Computed values

Al (Fm3̄m), migration of the Nb_Al–V_Al pair, fcc by DFT-r2SCAN → migration barrier (in all three dimensions) 2.08 eV, top of the highest hop in which the guest moves 2.08 eV, activation energy of diffusion 2.72 eV, vacancy formation energy 0.79 eV, solute-vacancy binding energy (positive if they attract) 0.15 eV
HfO2 (Pca21), Br migration by the interstitial mechanism, polar orthorhombic, charge -1 by DFT-r2SCAN (remark: In r2SCAN a form with the displaced host atom further from the guest, or the host further rearranged, lies up to 0.3 eV below the lowest compact form) → migration barrier (along [0 0 1]) 1.09 eV, upper bound on the migration barrier (within the (0 1 0) plane) 1.33 eV, upper bound on the migration barrier (in all three dimensions) 3.08 eV
Mg3N2 (Ia-3), N migration by the vacancy mechanism, charge: -3, path: the easiest by r²SCAN on a learned potential's paths → migration barrier 2.30 eV
GeO₂, interstitial S (Sᵢ) diffusion, α-quartz, neutral by RPA+ on HSE06's orbitals (remark: this method missed its lab check) → migration barrier (along [0 0 1]) 1.00 eV
yttrium oxide (Y₂O₃), interstitial Cu (Cuᵢ) diffusion, bixbyite, +1 charge state by DFT-HSE06 (remark: The test that the top is a first-order saddle didn't settle; this method missed its lab check) → migration barrier (in all three dimensions) 0.79 eV
indium oxide (In₂O₃) (Ia3̄), migration of the Y_In–V_In pair, bixbyite, -3 charge state by DFT-HSE06 → migration barrier (in all three dimensions) 2.35 eV, top of the highest hop in which the guest moves 2.43 eV
tungsten selenide (WSe₂), interstitial Co (Coᵢ) diffusion, bulk 2H, neutral, unpaired electrons: 1 by DFT-r2SCAN (remark: At the lowest form or the saddle a carrier is only weakly bound, and spreads over much of the supercell; this method missed its lab check) → migration barrier (within the (0 0 1) plane) 1.01 eV
zirconium oxide (ZrO₂) (P2₁/c), interstitial In (Inᵢ) diffusion, monoclinic, +3 charge state by DFT-r2SCAN → migration barrier (within the (-1 0 2) plane) 2.17 eV, upper bound on the migration barrier (in all three dimensions) 2.31 eV
gallium arsenide (GaAs) (F4̄3m), interstitial Sn (Snᵢ) diffusion, zinc-blende, +2 charge state by DFT-HSE06 → migration barrier (in all three dimensions) 1.27 eV
calcium fluoride (CaF₂), migration of the In_Ca–V_Ca pair, fluorite-type, -1 charge state by DFT-r2SCAN (remark: this method missed its lab check) → migration barrier (in all three dimensions) 2.41 eV
MgO (Fm-3m), Fe migration by the interstitial mechanism, rock-salt, charge 0, unpaired electrons: 2 by DFT-HSE06 → migration barrier (in all three dimensions) 0.09 eV
tin oxide (SnO₂), interstitial F (Fᵢ) diffusion, rutile, +1 charge state by DFT-HSE06 (remark: this method missed its lab check) → migration barrier (along [1 1 0]) 1.99 eV
niobium nitride (Nb₅N₆) (P6₃/mcm), N vacancy (V_N) diffusion, path: the easiest by r²SCAN on a learned potential's paths → migration barrier 3.44 eV
SiO₂, migration of the C_O–V_O pair, α-quartz, -2 charge state by DFT-HSE06 (remark: The r2SCAN search in the smaller supercell gave a path whose top lies 0.4 eV above this path's highest saddle in that same cell; In r2SCAN a form with the empty site further from the guest, or the host further rearranged, lies up to 0.8 eV below the lowest compact form; The r2SCAN search in 72 sites also met a path whose top is at only about 4.2 eV; The lowest form's or the saddle's largest moves, in the smaller cell and then in HSE06, add up to over 0.8 Å, so HSE06's value is less sure; In earlier runs, with structures that HSE06 relaxed itself, its barrier was 4.41 eV, so r2SCAN's may not suit this or the later methods; this method missed its lab check) → migration barrier (along [0 0 1]) 4.52 eV
γ-TiAl (P4/mmm), Al migration by the interstitial mechanism, path: the easiest by r²SCAN on a learned potential's paths → migration barrier 0.22 eV
Sc2O3 (Ia-3), Pd migration by the interstitial mechanism, bixbyite, charge 0 by DFT-r2SCAN → migration barrier (in all three dimensions) 0.80 eV